Simulation summary

1. niggliite (PtSn): MACE-MPA-0 (a learned potential that was trained on PBE), at its own relaxed structure and not DFT's unit cell volume 83.72 Å³, number of atoms in the cell 4
2. CaCoO₃ (Imma): r²SCAN unit cell volume (Z = 4) 205.4 Å³, volume per atom 10.27 Å³
3. CuTaWO₇ (P2₁/c): r²SCAN+rVV10 unit cell volume (Z = 4) 442.8 Å³
4. MgIn₂ (I4/mmm): r²SCAN+rVV10 unit cell volume (6 atoms) 141.0 Å³
5. Hf₃Zr₃FeSn₂ (P-62m): r²SCAN+rVV10 unit cell volume (Z = 1) 186.9 Å³
6. In₄TeSe₂S (P3m1): LDA unit cell volume 229.9 Å³, number of formula units Z 1
7. silicon(IV) oxide (P2₁): SevenNet-0 (machine-learned potential) unit cell volume (Z = 4) 189.0 Å³, volume per atom 15.75 Å³
8. gallium monophosphide: GFN1-xTB (tight binding) unit cell volume (8 atoms) 180.2 Å³, volume per atom 22.53 Å³
9. α-niobium(IV) oxide: HSE unit cell volume 1116 Å³, number of formula units Z 32
10. K₄H₃F (I4/mmm): r²SCAN unit cell volume (Z = 2) 341.6 Å³
11. CuZn₅ (R32): HSE unit cell volume (hexagonal axes) 253.4 Å³, number of atoms in the cell 18, volume per atom 14.08 Å³
12. BaMgBiI (R-3m): r²SCAN+rVV10 unit cell volume (hexagonal axes, Z = 6) 955.9 Å³
13. C15 LaPt₂ (Fd-3m): GGA-PBEsol unit cell volume 466.0 Å³, number of atoms in the cell 24
14. Sc₃Mn₂PdGe₃ (Amm2): r²SCAN unit cell volume 311.0 Å³, number of atoms in the cell 18, volume per atom 17.28 Å³
15. HfZrSe₄ (I-4m2): rev-vdW-DF2 unit cell volume 312.3 Å³, number of formula units Z 2, volume per atom 26.02 Å³
16. Nb6RhNi (Pm-3): HSE unit cell volume 131.8 Å³, number of formula units Z 1
17. BaGeSi₃O₉ (P-6c2): r²SCAN unit cell volume 360.9 Å³, number of atoms in the cell 28, volume per atom 12.89 Å³
18. C14 SrMg2 (P63/mmc): r²SCAN unit cell volume 376.9 Å³, number of atoms in the cell 12, volume per atom 31.41 Å³
19. Rb₂ZrAs₂ (P4₂/mcm): r²SCAN+rVV10 unit cell volume (10 atoms) 361.1 Å³
20. Zr₂RhAu (P4/mmm): r²SCAN unit cell volume 74.33 Å³, number of formula units Z 1
21. Y₂CuAs₂ (P6₃/mmc): GGA-PBEsol unit cell volume 203.0 Å³, number of atoms in the cell 10
22. Hg₃S₂ (C2/m): HSE06+D3 unit cell volume 239.7 Å³, number of formula units Z 2, volume per atom 23.97 Å³
23. Na₆ZnSb₂ (C2/m): PET-MAD-S 1.6 (machine-learned potential) unit cell volume 497.1 Å³, number of atoms in the cell 18
24. YNbGe (P4/nmm): rev-vdW-DF2 unit cell volume 126.3 Å³, number of formula units Z 2, volume per atom 21.05 Å³
25. BaCa (Fd-3m): HSE unit cell volume (16 atoms) 848.2 Å³
26. Pd₂SnTe₃ (P-3m1): r²SCAN+rVV10 unit cell volume 291.2 Å³, number of formula units Z 2
27. CaCu₂Si (R-3m): HSE unit cell volume (hexagonal axes, 12 atoms) 219.2 Å³
28. MgZr₃Ir₂NiAl₂ (Amm2): AM05 unit cell volume 303.8 Å³, number of atoms in the cell 18
29. barium monosulfide (R3m): GGA-PBEsol unit cell volume (hexagonal axes, 12 atoms) 381.3 Å³
30. Ag8Ta(BC4N4)7(CN)4 (R3): r²SCAN unit cell volume (hexagonal axes, Z = 3) 4553 Å³
31. Sc₁₀SbAs₇Se₂ (Pm): HISS unit cell volume 416.0 Å³, number of atoms in the cell 20
32. SnCdGe₂Sb₄ (Cm): PET-OMat-S (machine-learned potential) unit cell volume 522.2 Å³, number of formula units Z 2, volume per atom 32.64 Å³